DFT results

BaLa3Mn4O12 (space group Im-3m) / DFT-HSE06 / sizes of the largest moments within atomic spheres (Mn) 3.32 μB
rhombohedral Mg3NiCl8 (space group R-3m, no. 166) / DFT-HSE06 / sizes of the largest moments within atomic spheres (Ni) 1.69 μB